Formula	Space group	Case	Theory	Third-order force as a percentage of the second-order force for classical thermal displacements	Percentage of the inverse lifetime of heat-carrying phonons due to four-phonon collisions	Percentage of lattice thermal conductivity from wave-like tunnelling
tetragonal silicon(IV) selenide (SiSe₂)	I-42d, tetragonal	at 600 K	r2SCAN+rVV10	22	17	4